Calculated properties

compound; symmetry; system; functional; result
Ge3Si8C; Cm; neutral Ge vacancy (next to 2 Ge and 2 Si), 36-atom cell; LDA; mean density of states in a window of roughly ±0.4 eV centred on E_F 0.140 states/eV per atom
monoclinic Ba2SrPd9; C2/m; neutral Pd vacancy (V_{Pd}) (site 1 of 3), 36-atom cell; r2SCAN+SOC; mean density of states in a window of roughly ±0.4 eV centred on E_F 0.664 states/eV per atom
monoclinic Cu2Al9; P21/c; -; r²SCAN; mean density of states in a window of roughly ±0.4 eV centred on E_F 0.317 states/eV per atom
trigonal HfZrNi2Au2Al2; P-3m1; 2 + 2 superlattice; r2SCAN+rVV10; mean density of states in a window of roughly ±0.4 eV centred on E_F 0.435 states/eV per atom
trigonal TaNbSi3C5; P3m1; Sb on the Ta site (Sb_{Ta}), 1 in 4; LDA; mean density of states in a window of roughly ±0.4 eV centred on E_F 0.327 states/eV per atom
orthorhombic PtNiCuRu; Pmmm; -; HSE06; "mean density of states in a window of roughly ±0.4 eV centred on E_F 0.950 states/eV per atom; maximum phonon frequency at Γ (simulation cell) 285.9 cm⁻¹"
La4Y2SnSiC2; I4/mmm; -; r²SCAN; "mean density of states in a window of roughly ±0.4 eV centred on E_F 0.498 states/eV per atom; maximum phonon frequency at Γ (simulation cell) 446.4 cm⁻¹"
orthorhombic Sc3In5; Cmmm; neutral In vacancy (V_{In}) (site 3 of 3), 32-atom cell; LDA; mean density of states in a window of roughly ±0.4 eV centred on E_F 0.701 states/eV per atom
trigonal Sc3Pt2Ag3; P31m; neutral Ag antisite on the Pt site (Ag_{Pt}), 24-atom cell; r²SCAN; mean density of states in a window of roughly ±0.4 eV centred on E_F 0.568 states/eV per atom
CoPtNi3Al5; I4mm; -3% biaxial strain in the (001) plane; r²SCAN; "mean density of states in a window of roughly ±0.4 eV centred on E_F 0.441 states/eV per atom; strain energy 11.01 meV/atom; mean biaxial stress (tension positive) -4.660 GPa"
Zn2Sn2Ge2P2BiAs; P1; 2 + 2 superlattice; v2-sregTM; mean density of states in a window of roughly ±0.4 eV centred on E_F 0.137 states/eV per atom
monoclinic Cu3Ag3Sn2; P21/m; 2 + 2 superlattice; LDA; mean density of states in a window of roughly ±0.4 eV centred on E_F 0.278 states/eV per atom
Ti2SiMoC4; P3m1; B substituting for C (next to 1 Si and 3 Ti), 1 in 16; r²SCAN; mean density of states in a window of roughly ±0.4 eV centred on E_F 0.372 states/eV per atom
hexagonal Ca5As3; P63/mcm; Ta on the Ca site (Ta_{Ca}) (14-fold site), 1 in 20; vdW-DF-cx; mean density of states in a window of roughly ±0.4 eV centred on E_F 0.407 states/eV per atom
triclinic C4N5S3; P-1; at 2 GPa; r2SCAN-L; mean density of states in a window of roughly ±0.4 eV centred on E_F 0.168 states/eV per atom
NbV2Mo; C2; -; LDA; mean density of states in a window of roughly ±0.4 eV centred on E_F 1.192 states/eV per atom